DFT results

Within DFT-r2SCAN, tetragonal SmZn$_{2}$Ge$_{2}$ in I4/mmm is found to have a volume of the conventional unit cell of 194.4 Å³ and a number of atoms in the cell of 10.
orthorhombic LiAuTe in Fddd was studied in PBE+D3(BJ), where its volume of the conventional unit cell (48 atoms) equals 1186 Å³.
Sr4Th8Sn3Bi4Sb5 in P3m1 was studied in r2SCAN+rVV10, where its volume of the conventional unit cell equals 829.9 Å³ and its number of formula units Z equals 1.
monoclinic Ga$_{2}$Te$_{5}$ in C2/m was studied in DFT (LDA), where its volume of the conventional unit cell (Z = 2) equals 426.0 Å³.